First-principles data

Cs₃SiF₇ (P4/mbm, #127) by r²SCAN -> single-crystal elastic constant C11 32.8 GPa, single-crystal elastic constant C12 23.8 GPa, single-crystal elastic constant C13 21.2 GPa, single-crystal elastic constant C33 53.9 GPa, single-crystal elastic constant C44 16.1 GPa, single-crystal elastic constant C66 15.5 GPa
Cu3CdFe4O12 (Im-3) by r2SCAN+U -> single-crystal elastic constant C11 321 GPa, single-crystal elastic constant C12 145 GPa, single-crystal elastic constant C44 85.8 GPa
Ca₅Si₂N₆ (C2/m, #12) by r²SCAN -> single-crystal elastic constant C46 -9.9 GPa
Al₃CrO₆ (Pc, #7) by r2SCAN+U -> single-crystal elastic constant C46 -2.2 GPa
C₁₈H₁₂CrF₆ (P1̄, #2) by r2SCAN+rVV10 -> single-crystal elastic constant C24 -3.1 GPa, single-crystal elastic constant C25 1.6 GPa, single-crystal elastic constant C26 2.3 GPa, single-crystal elastic constant C34 3.6 GPa, single-crystal elastic constant C35 0.2 GPa, single-crystal elastic constant C36 1.0 GPa
Hf₃Ru₄Al (R3̄m, #166) by r²SCAN -> single-crystal elastic constant C11 343 GPa, single-crystal elastic constant C12 134 GPa, single-crystal elastic constant C13 155 GPa, single-crystal elastic constant C33 336 GPa, single-crystal elastic constant C44 113 GPa, single-crystal elastic constant C14 18.8 GPa
PdTiTe₄ (P2/m, #10) by r2SCAN+rVV10 -> single-crystal elastic constant C44 18.5 GPa, single-crystal elastic constant C55 13.5 GPa, single-crystal elastic constant C66 11.5 GPa, single-crystal elastic constant C15 0.1 GPa, single-crystal elastic constant C25 -5.5 GPa, single-crystal elastic constant C35 12.0 GPa
LaGa2Al (Amm2) by r²SCAN -> single-crystal elastic constant C44 32.4 GPa, single-crystal elastic constant C55 65.4 GPa, single-crystal elastic constant C66 56.6 GPa
ScHf₂Zr₄Ti (P4/mmm, #123) by r²SCAN -> single-crystal elastic constant C11 119 GPa, single-crystal elastic constant C12 74.9 GPa, single-crystal elastic constant C13 76.4 GPa, single-crystal elastic constant C33 115 GPa, single-crystal elastic constant C44 52.9 GPa, single-crystal elastic constant C66 49.9 GPa
Cu₂NiV₃(PO₄)₆ (P1, #1) by r2SCAN+U -> single-crystal elastic constant C45 8.2 GPa, single-crystal elastic constant C46 -4.8 GPa, single-crystal elastic constant C56 0.8 GPa
Hf₃Nb₃Sn₂ (R32, #155) by r²SCAN -> single-crystal elastic constant C11 167 GPa, single-crystal elastic constant C12 115 GPa, single-crystal elastic constant C13 133 GPa, single-crystal elastic constant C33 137 GPa, single-crystal elastic constant C44 53.5 GPa, single-crystal elastic constant C14 33.8 GPa
V3WSe8 (Cm) by r2SCAN+U+rVV10 and PBEsol+U -> single-crystal elastic constant C46 -8.1 GPa
Cu₂SiTe₃ (Cc, #9) by r2SCAN+rVV10 and r2SCAN -> single-crystal elastic constant C44 24.3 GPa, single-crystal elastic constant C55 23.7 GPa, single-crystal elastic constant C66 32.8 GPa, single-crystal elastic constant C15 9.7 GPa, single-crystal elastic constant C25 -9.6 GPa, single-crystal elastic constant C35 0.2 GPa
Sr2Ag4InGe3 (P-4m2) by r²SCAN -> single-crystal elastic constant C11 99.1 GPa, single-crystal elastic constant C12 33.0 GPa, single-crystal elastic constant C13 55.6 GPa, single-crystal elastic constant C33 96.3 GPa, single-crystal elastic constant C44 26.9 GPa, single-crystal elastic constant C66 25.4 GPa
C₁₃H₂₂O (P2₁, #4) by r2SCAN+rVV10 -> single-crystal elastic constant C11 13.9 GPa, single-crystal elastic constant C12 7.3 GPa, single-crystal elastic constant C13 7.7 GPa, single-crystal elastic constant C22 13.0 GPa, single-crystal elastic constant C23 6.4 GPa, single-crystal elastic constant C33 13.8 GPa
Ca₃Rh (Pnma, #62) by r²SCAN -> single-crystal elastic constant C11 64.5 GPa, single-crystal elastic constant C12 27.1 GPa, single-crystal elastic constant C13 27.2 GPa, single-crystal elastic constant C22 48.5 GPa, single-crystal elastic constant C23 16.7 GPa, single-crystal elastic constant C33 44.6 GPa
Cu5Au4Ga (P-1) by r²SCAN -> single-crystal elastic constant C24 -5.6 GPa, single-crystal elastic constant C25 6.6 GPa, single-crystal elastic constant C26 12.7 GPa, single-crystal elastic constant C34 -7.3 GPa, single-crystal elastic constant C35 -13.1 GPa, single-crystal elastic constant C36 -0.3 GPa
C9H8MnO6 (P21) by r2SCAN+rVV10 -> single-crystal elastic constant C46 2.0 GPa
NaSr2IO6 (P21/c) by r²SCAN -> single-crystal elastic constant C11 149 GPa, single-crystal elastic constant C12 58.8 GPa, single-crystal elastic constant C13 56.9 GPa, single-crystal elastic constant C22 110 GPa, single-crystal elastic constant C23 42.9 GPa, single-crystal elastic constant C33 158 GPa
NaRu2O4 (Pnma) by r²SCAN -> single-crystal elastic constant C11 270 GPa, single-crystal elastic constant C12 108 GPa, single-crystal elastic constant C13 121 GPa, single-crystal elastic constant C22 275 GPa, single-crystal elastic constant C23 134 GPa, single-crystal elastic constant C33 298 GPa
Ba₅Al₂Ge₇ (C2/m, #12) by r²SCAN -> single-crystal elastic constant C46 1.8 GPa
CsTmP₄O₁₂·6H₂O (C2/c, #15) by r²SCAN -> single-crystal elastic constant C11 47.0 GPa, single-crystal elastic constant C12 21.3 GPa, single-crystal elastic constant C13 19.7 GPa, single-crystal elastic constant C22 35.4 GPa, single-crystal elastic constant C23 22.2 GPa, single-crystal elastic constant C33 87.3 GPa
Zn₂GaSbO₆ (R3, #146) by r²SCAN -> single-crystal elastic constant C11 358 GPa, single-crystal elastic constant C12 168 GPa, single-crystal elastic constant C13 127 GPa, single-crystal elastic constant C33 297 GPa, single-crystal elastic constant C44 76.9 GPa, single-crystal elastic constant C14 8.6 GPa
Mg₂In₃Sn₂ (P1̄, #2) by r²SCAN -> single-crystal elastic constant C24 -2.0 GPa, single-crystal elastic constant C25 3.0 GPa, single-crystal elastic constant C26 1.1 GPa, single-crystal elastic constant C34 2.2 GPa, single-crystal elastic constant C35 -0.1 GPa, single-crystal elastic constant C36 0.9 GPa
La₂Ir₄AlSi₃ (P4̄m2, #115) by r²SCAN -> single-crystal elastic constant C11 231 GPa, single-crystal elastic constant C12 156 GPa, single-crystal elastic constant C13 127 GPa, single-crystal elastic constant C33 246 GPa, single-crystal elastic constant C44 75.9 GPa, single-crystal elastic constant C66 54.6 GPa
VWMo (C2/m, #12) by r²SCAN -> single-crystal elastic constant C11 455 GPa, single-crystal elastic constant C12 166 GPa, single-crystal elastic constant C13 168 GPa, single-crystal elastic constant C22 395 GPa, single-crystal elastic constant C23 226 GPa, single-crystal elastic constant C33 399 GPa
RuAsTe (P2₁/c, #14) by r²SCAN -> single-crystal elastic constant C46 -24.9 GPa
Zn₃V₄(PO₄)₆ (P1̄, #2) by r2SCAN+U -> single-crystal elastic constant C44 74.3 GPa, single-crystal elastic constant C55 54.8 GPa, single-crystal elastic constant C66 53.8 GPa, single-crystal elastic constant C14 -3.0 GPa, single-crystal elastic constant C15 -14.5 GPa, single-crystal elastic constant C16 -2.6 GPa
Sr₈BiSb₅ (I4̄, #82) by r2SCAN+rVV10 -> single-crystal elastic constant C11 71.0 GPa, single-crystal elastic constant C12 17.7 GPa, single-crystal elastic constant C13 17.5 GPa, single-crystal elastic constant C33 73.8 GPa, single-crystal elastic constant C44 14.4 GPa, single-crystal elastic constant C66 12.7 GPa
CaPtBi (F4̄3m, #216) by r2SCAN+rVV10 -> single-crystal elastic constant C11 128 GPa, single-crystal elastic constant C12 49.3 GPa, single-crystal elastic constant C44 24.0 GPa
ScIrO4 (P21/c) by r²SCAN -> single-crystal elastic constant C46 11.9 GPa
La₂IrZn₂ (C2/m, #12) by r²SCAN -> single-crystal elastic constant C46 2.5 GPa